DFT results

formula  symmetry  system  method  remark  result
SnF4  C2/c  -  HISS  -  calculated smallest direct gap 6.679 eV
Bi2O2Te  I4/mmm  (103) surface, ending in O over Bi  r2SCAN meta-GGA  -  azimuthally averaged tensile surface stress -0.3 N/m
Nb₃Mn₃BeSi₂  P6̄2m  -  r2SCAN meta-GGA  -  E_f -0.48 eV atom⁻¹
Ti3NbN4  I4/mmm  -  PET-OMAD-S (machine-learned potential)  -  C44 112.3 GPa; νH 0.264; longitudinal sound speed in the polycrystalline material 8.687 km s⁻¹; transverse sound velocity vt of the polycrystalline aggregate 4.917 km s⁻¹; elastic Debye temperature θD 765.8 K
C₅H₁₁KO₈S  P2₁  -  r2SCAN+rVV10 and r2SCAN  -  conduction-band Fröhlich electron–phonon coupling constant 3.79; Eb (electron polaron) 167 meV; electron polaron mass 2.7 m0; Fröhlich electron-phonon coupling parameter for holes 10.8; average LO phonon energy 42 meV
Ba2HoRuO6  Fm-3m  -  r2SCAN meta-GGA  -  bulk modulus B0 153 GPa
ZnFeSi₄O₁₀  P4/ncc  -  r2SCAN+U  -  me* 0.86 m0
R3̄c InBO₃(101̄1)/R3̄c TeO₃(011̄2) stack  -  -  r2SCAN+rVV10 with HSE06 band edges  -  valence band offset of InBO₃ with respect to TeO₃ 2.06 eV; conduction band offset of InBO₃ with respect to TeO₃ 3.68 eV
Li₂Zr₂CoIrSn₂  P4̄m2  -  r2SCAN meta-GGA  -  dNN(Co–Sn) 2.72 Å; dNN(Li–Sn) 2.72 Å; dNN(Li–Zr) 2.73 Å; dNN(Zr–Ir) 2.78 Å
CrMnPt₄Al₂  P4/mmm  -  SevenNet-l3i5 (machine-learned potential)  not the ground state  bulk modulus B0 188 GPa
InS  R-3m  -  HSE06 with spin–orbit coupling  -  intrinsic S at T = 900 K (DOS scattering model) -861 μV/K
Mg₂LaTaO₆  R3̄  at 7.5 GPa  r2SCAN meta-GGA  -  median ħω of optical transitions 9.165 eV
La₂NiPt₃As₄  P4̄m2  -  r2SCAN meta-GGA  -  imaginary part of the interband dielectric function at 3 eV 12; imaginary part of the interband dielectric function at 5 eV 8.5
SrIrCl₆  C2/c  -  HSE06 hybrid DFT  -  calculated VBM–CBM gap 0.81 eV
Sr2AgIrO6  P-1  (100) surface, ending in O over O and O, from the bulk band edges  r2SCAN meta-GGA  -  surface ionization energy 5.43 eV
YScAl2N4  C2/m  +1.2% biaxial strain in the (010) plane  r2SCAN meta-GGA  -  lowest zone-centre optic mode frequency (negative when imaginary) 171.9 cm⁻¹; mean clamped-ion dielectric constant 7.165; static refractive index n(0) averaged over directions 2.677